| formula | space group | case | theory | E_strained − E_unstrained [meV atom⁻¹] | average in-plane normal stress (+ tensile, − compressive) [GPa] |
|---|---|---|---|---|---|
| KRb3I4 | Cmmm | -3% equibiaxial strain in (001) | WC | 5.685 | -0.679 |